r2SCAN+rVV10 run on Hg3SSe2 (Cc) finished: unit cell volume (24 atoms) = 667.4 Å³
DFT (r2SCAN) run on Ba2O5Sc2 (P4/mmm) finished: unit cell volume = 141.2 Å³, number of atoms in the cell = 9